Simulation summary

compound  symmetry  method  total magnetic moment [μB/formula unit]
MnNiSn  F4̄3m, no. 216  r2SCAN  3.73
Fe₃MnB₂  Fmm2, no. 42  r2SCAN  9.65